DFT results

C14H12BrNO2 in Pc was studied in r²SCAN+rVV10, where its energy above hull equals 265 meV/atom, its cohesive energy equals 5.04 eV/atom and its density equals 1.72 g/cm³.